Computed values

Compound; Space group; Case; Functional; Remark; Result
amorphous SiO2/HfO2 with a mixed-oxide dipole layer (75% Yb, 25% Ba); -; -; DFT (r2SCAN); a learned potential made the glass; "threshold voltage shift -0.688 V; added stack thickness Δt 2.66 angstrom; per-cation energy referenced to the corresponding crystalline oxide -0.295 eV"
orthorhombic Mg5Zn3; Cmmm, #65; -; DFT (r2SCAN); -; "ε1 at 633 nm -33; ε″(633 nm) 19"
Ba2TiVO6; I4/mmm; -; r2SCAN+U; -; cell volume per atom 12.6 Å3/atom
tetragonal Nb5Si4; P41212, #92; -; DFT (r2SCAN); metallic, and in good metals electrons carry most of the heat; "B/G 1.97; longitudinal wave speed cL 6.96 km s⁻¹; shear-wave speed cs 3.83 km s⁻¹; mean sound speed 4.27 km s⁻¹; θ_Debye 507 K; minimal lattice thermal conductivity (k_min) 1.3 W/(m·K)"
Ag5Co2F12; C2/m; -; r2SCAN+U; -; net magnetic moment μ 0.00 μB per atom
Ti2Fe2RuIrGa2; P-4m2; -; DFT (r2SCAN); -; "dNN(Ti–Fe) 2.56 angstrom; dNN(Ti–Ru) 2.56 angstrom; dNN(Fe–Ga) 2.57 angstrom; dNN(Ir–Ga) 2.60 angstrom"
monoclinic C9H12N2O2S; P21, #4; -; r2SCAN + spin-orbit coupling; -; "energy separation of the spin-split valence bands 0.00 meV; spin splitting of the conduction band 0.00 meV"
monoclinic Ga4SiSe7; Pc, #7; -; r2SCAN+rVV10; -; me* 0.31 m_0
orthorhombic Li2PdO2(011) grown on layered LiNbO2(0001); -; -; r2SCAN+rVV10; -; "separation work 1.41 J/m2; shortest interfacial contact distance 1.93 angstrom; dipole-induced potential shift at the interface 0.80 eV"
monoclinic NaPr2(SO4)2F3; C2/c, #15; 300 K; DFT (r2SCAN); -; "50% quantile of the κL-weighted phonon frequency distribution 56 cm^-1; 90% quantile of the κL-weighted phonon frequency distribution 164 cm^-1"
monoclinic V3SBr6Cl; Cm, #8; -; hybrid DFT (HSE06); -; size of the largest magnetic moment inside any vanadium atomic sphere 1.82 Bohr magnetons
Ca3FeN3; Cmcm; -; hybrid DFT (HSE06); -; theoretical band gap 1.55 eV